Computed values

| formula | space group | case | functional | calculated VBM–CBM gap [eV] |
|---|---|---|---|---|
| ZnAlSbTe | R3m | - | HSEsol | 1.99 |
| Ba3Sc2Bi4 | C2/m | +1.5% biaxial strain in the (100) plane, other dimensions held | HSE06 | 0.82 |